Within PBEsol, Si substituting for W in WPt2 [Immm] (1 in 9) is found to have a density of states within about 0.4 eV of the Fermi level of 0.501 states/eV per atom. orthorhombic CsNaZrSe3 [Cmcm] was studied in r2SCAN+rVV10 shifted to the HSE06 gap, where its refractive index at long wavelengths equals 2.26, its electronic permittivity equals 5.11, its refractive index at 589 nm equals 2.49, its birefringence at long wavelengths equals 0.163, its birefringence at 589 nm equals 0.325 and its onset of direct absorption at 1 per μm equals 2.42 eV. triclinic Cs2SrPu3O12 [P-1] was studied in r2SCAN+U, where its net magnetic moment equals 0.11 μB/atom. Within DD-RSH-CAM, a Br_Te center in monoclinic InGa2Te3 [C2/m] (site 4i at 0.47 0 0.68) is found to have a transition level above valence band (+1/-1) of 1.14 eV and a transition level below conduction band (+1/-1) of 0.66 eV. tetragonal Ti2NiAl [I4/mmm] was studied in r2SCAN, where its largest spin moment within a sphere equals 0.66 μB, its mean spin splitting in the top 1 eV of filled states equals 0.070 eV, its mean spin splitting in the bottom 1 eV of empty states equals 0.12 eV and its best other order less best altermagnet equals 2.5 meV per magnetic atom. Within r2SCAN with HSE06 band edges, a Sr_Ga center in tetragonal Sr3Ga2O6 [I4/mmm] (in the growth that favours it most) is found to have a formation energy with Fermi level at valence band top (charge +1) of 2.03 eV, a formation energy with Fermi level at valence band top (charge 0) of 2.66 eV and a formation energy with Fermi level at valence band top (charge -1) of 3.60 eV. Ti3SbN [Cmcm] was studied in r2SCAN, where its states at the Fermi level equals 0.76 per eV per atom. Within r2SCAN, monoclinic Sc6SbAs5 [C2/m] is found to have a states at Fermi level with spin-orbit coupling of 0.12 per eV per atom. Within r2SCAN+rVV10 with HSE06 band edges, brownmillerite Ca2Al2O5(110) covered by tetragonal ZrH2(112) (remark: this method failed a lab check: a barrier's change between two metals on one substrate) is found to have an electron barrier of 1.37 eV and a hole barrier of 3.91 eV. triclinic C18H16Cl2N2O2 [P-1] was studied in r2SCAN+rVV10, where its nearest neighbours (H–N) equals 1.01 Å, its nearest neighbours (C–H) equals 1.08 Å, its nearest neighbours (C–O) equals 1.24 Å, its nearest neighbours (C–C) equals 1.39 Å and its nearest neighbours (C–Cl) equals 1.74 Å. Within r2SCAN+U, rhombohedral Ba4Mn3ThO12 [R-3m] is found to have a calculated least direct gap of 2.94 eV and a calculated band gap with spin-orbit coupling of 2.92 eV. double perovskite Ba2TbOsO6 was studied in HSE06 (remark: 4f levels left out), where its calculated least direct gap equals 2.15 eV. BiInSn6Te8 [Pm] was studied in r2SCAN, where its formation energy equals -0.26 eV/atom. Hole-type charge carriers in monoclinic Ag2PbO2 (silver plumbite) [C2/c] was studied in r2SCAN + spin-orbit coupling, where its Seebeck coefficient at 600 K (doping 1e+18 per cm³) equals 707 μV/K, its Seebeck coefficient at 600 K (doping 1e+19 per cm³) equals 508 μV/K, its Seebeck coefficient at 600 K (doping 1e+20 per cm³) equals 311 μV/K and its Seebeck coefficient at 600 K (doping 1e+21 per cm³) equals 126 μV/K. tetragonal PdCu3 [I4/mmm] was studied in r2SCAN, where its formation energy equals -0.09 eV/atom. rhombohedral RbLi6IrO6 [R-3m] was studied in r2SCAN, where its calculated least direct gap equals 0.39 eV and its calculated band gap with spin-orbit coupling equals 0.35 eV. Within MEAM (force field), tetragonal V3Ni2 [I4/mmm] (-1% uniaxial strain along [001]) is found to have a lowest optical phonon at the zone centre (negative if imaginary) of 90.42 cm⁻¹. Within r2SCAN, monoclinic Ag2Hf(BO3)2 [C2/m] is found to have an electrons per atom (filled shells, Ag 4d) of 9.9, a band centre from the valence band top (filled shells, Ag 4d) of -1.59 eV, an electrons per atom (filled shells, Hf 5d) of 1.8, a band centre from the valence band top (filled shells, Hf 5d) of -4.62 eV, an electrons per atom (filled shells, B 2p) of 1.0 and a band centre from the valence band top (filled shells, B 2p) of -5.20 eV. 1T-titanium diselenide was studied in vdW-DF-cx, where its exfoliation energy equals 26.8 meV/Å². Within rVV10, monoclinic ZrTe2S6 [C2/m] (-1% biaxial strain in the (001) plane) is found to have an energy relative to the unstrained cell of 1.127 meV/atom and a mean in-plane stress, positive in tension of -0.737 GPa. Within PBEsol, orthorhombic LiSr3Tl [Cmcm] is found to have a shear modulus of 13 GPa and a Young's modulus of 32 GPa. a-Fe–W–Zr–B (67 at.% Fe, 8 at.% W, 5 at.% Zr and 20 at.% B) was studied in r2SCAN (remark: a learned potential made the glass; this method failed its lab check), where its vibrational thermal conductivity at 300 K equals 0.70 W/(m K). Within r2SCAN with HSE06 band edges, F on Se's site in Zn4SeS3 [P-43m] (in the growth that favours it most) is found to have a formation energy with Fermi level at valence band top (charge +1) of -0.51 eV and a formation energy with Fermi level at valence band top (charge -1) of 4.17 eV. Within r2SCAN with HSE06 band edges, a F_Se center in orthorhombic HgBeSe2 [Pna21] (site 4a at 0.05 0.6 0.67) is found to have a transition level above valence band (+1/-1) of 1.20 eV and a transition level below conduction band (+1/-1) of 0.72 eV.